B3DyMg4O10 (Cm) by r2SCAN+rVV10 → ΔEf -3.04 eV atom⁻¹
BaPdPtSn2 (I-4m2) by r2SCAN → ΔEf -0.76 eV atom⁻¹